Computed values

With HSE06+D3, we obtain for Ar [Pm-3n] (remark: doubtful: two programs disagree under rVV10) a unit cell volume (8 atoms) of 362.1 Å³.